Computed values

formula	space group	system	functional	remark	result	measured
Li2Ca3Br8	Cmce, no. 64	-	r²SCAN+rVV10	-	formation enthalpy -2.10 eV per atom	-
K4NaPu3O8	R-3m, no. 166	-	r²SCAN	-	V/N 16.7 Å3/atom	-
Ta4TiPt3	Cmmm, no. 65	-	PET-MAD-S 1.6 (machine-learned potential)	doubtful: it relaxed to a cell whose proportions differ from the given one's by over 8%	V/N 16.5 Å3/atom	-
HfNb5C3N3	P3m1, no. 156	-	HSE	-	theoretical band gap Eg 0.00 eV	-
AuF	Pnma	at 300 K	r²SCAN+rVV10	-	lattice thermal conductivity κL of an individual 100 nm crystallite along the a axis 2.0 W m⁻¹ K⁻¹; grain-interior phonon thermal conductivity parallel to b at 100 nm grain size 18 W m⁻¹ K⁻¹; intragranular κ_lat along the c axis (grain size 100 nm) 1.9 W m⁻¹ K⁻¹	-
ScRhAl	Pnma, no. 62	-	r²SCAN	-	mean interband ε″ (800–2500 nm) 41	-
AlPaTiO6	P-31c, no. 163	-	r²SCAN	-	Al–O nearest-neighbor distance 1.90 Å; Ti–O nearest-neighbor distance 1.95 Å; Pa–O nearest-neighbor distance 2.20 Å	-
Rb2BiPuSe4	P2/m, no. 10	-	r²SCAN+rVV10	-	splitting between the top valence band and the next same-spin band 0.00 eV	-
Ni3P (trinickel phosphide)	Cmcm, no. 63	-	r²SCAN	-	energy below which phonons contribute half of the electrical resistivity at 77 K 16 meV	-
LaAg2BiO2S2	P4mm, no. 99	-	r²SCAN	-	powder SHG coefficient 51.5 pm/V; largest nonlinear optical coefficient d with fundamental and second harmonic polarised in the same direction 60.0 pm/V; Miller's delta 0.162 pm/V	-
Mg4Bi	I4/m, no. 87	-	r²SCAN	-	electric field gradient Vzz at Mg -0.59 ×10²¹ V/m²; ηQ(Mg) 0.96; size of the Mg NMR quadrupolar coupling CQ 2.85 MHz; highest Mg NQR frequency 0.759 MHz; electric field gradient Vzz at Bi -15.0 ×10²¹ V/m²; ηQ(Bi) 0.00	-
Ag2ZnSiS4	Pc, no. 7	-	r²SCAN	-	conduction-band Fröhlich electron–phonon coupling constant 0.540; binding energy of the electron polaron 19 meV; polaron effective mass m*p (electron) 0.25 m_0; hole Fröhlich coupling constant 1.10; polaron binding energy for holes 39 meV; polaron-renormalized hole effective mass 1.1 m_0	-
InCrVF6	P312	-	HSE	-	optical permittivity ε_opt 2.62; refractive index 1.62; optical birefringence 0.026; sub-bandgap reflectance 0.056; αe 12.3 Å³ per formula unit	-
Ag4RuO5	P4/mbm, no. 127	-	HSE	-	net magnetization 0.03 μ_B/atom	-
Pd2AuGa	P4/mmm, no. 123	-	r²SCAN	-	electric field gradient Vzz at Pd -7.91 ×10²¹ V/m²; ηQ(Pd) 0.20; size of the Pd NMR quadrupolar coupling CQ 126 MHz; highest Pd NQR frequency 37.6 MHz; electric field gradient Vzz at Ga -1.62 ×10²¹ V/m²; ηQ(Ga) 0.00	-
Mn5Ge3C	P63/mcm, no. 193	-	r²SCAN	-	net magnetization 1.47 μ_B/atom	-
La2Pt4Ga3Ge	P-4m2, no. 115	-	r²SCAN	-	bulk resistivity times mean free path along the axis where the product is largest 40.4 ×10⁻¹⁶ Ω m²	-
Na3GdI3Br3	R3, no. 146	-	r²SCAN+rVV10	-	theoretical band gap Eg 2.56 eV	-
LiNbO3-type MgTiO3	R3c	-	HSE	-	theoretical lowest direct bandgap 5.319 eV	MgTiO3 (R-3): band gap = 3.7 eV (298 K)
Sc2TaFe	P4mm, no. 99	-	r²SCAN	-	saturation magnetisation μ_0M_s 0.22 T; Fermi-level spin polarization -12 %	-
GdMgPd	P-62m	-	r²SCAN	-	interband contribution to ε2 at 0.5 eV 85; interband contribution to ε2 at 0.75 eV 57; interband contribution to ε2 at 1 eV 35; interband contribution to ε2 at 1.25 eV 26; interband contribution to ε2 at 1.5 eV 22; interband contribution to ε2 at 2 eV 14	-
Hf3InC	Cmcm, no. 63	-	PET-OMat-S (machine-learned potential)	without LO-TO splitting	highest optical phonon frequency at Γ 586 1/cm	-
α-lanthanum scandium borate	-	-	r²SCAN	-	band center of the strongest IR absorption 1232 1/cm; band strength A of the most intense IR absorption 4413 km/mol; total integrated IR intensity 22233 km/mol; maximum polar LO phonon wavenumber 1426 1/cm	-
Zn2In3Ga9	Immm, no. 71	-	r²SCAN	-	interband contribution to ε2 at 3 eV 8.3; interband contribution to ε2 at 5 eV 1.7	-
GaNpCl4	R-3m	-	r²SCAN+rVV10	-	electron band mass 16.00 m_0	-
Rb4LiAg3F12	Im-3m, no. 229	-	r²SCAN	-	electric field gradient Vzz at Rb -1.76 ×10²¹ V/m²; ηQ(Rb) 0.51; size of the Rb NMR quadrupolar coupling CQ 5.69 MHz; highest Rb NQR frequency 2.97 MHz; electric field gradient Vzz at Li -0.093 ×10²¹ V/m²; ηQ(Li) 0.00	-
NaBiS2 (sodium bismuth sulfide)	R3m, no. 160	-	RPA@r²SCAN	doubtful: it includes the strain energy of another functional's geometry	formation enthalpy -0.91 eV per atom	-
WOBr4 (tungsten(VI) oxytetrabromide)	I4, no. 79	-	B3PW91	-	theoretical band gap Eg 2.14 eV	-
CaPaV2O8	I-4m2, no. 119	-	r²SCAN	-	Ca 3d PDOS at EF (states/eV/Ca atom) 0.017; Pa 6d PDOS at EF (states/eV/Pa atom) 0.13; Pa 5f PDOS at EF (states/eV/Pa atom) 1.01; V 3d PDOS at EF (states/eV/V atom) 1.00; O 2p PDOS at EF (states/eV/O atom) 0.061	-
Bi6O8S	R-3, no. 148	neutral oxygen vacancy defect, site 18f at 0.05 0.64 0.8, O-rich	r²SCAN	-	formation energy E_f 3.02 eV	-
Ni5Zn4	I4/mmm	-	r²SCAN	-	ε1 at 633 nm -11; imaginary dielectric function ε2(633 nm) 17	-
melt-quenched amorphous 49.2HfO2·39.1SiO2·11.7Al2O3	-	-	r²SCAN+rVV10	a learned potential made the glass	density 5.61 g/cm3	-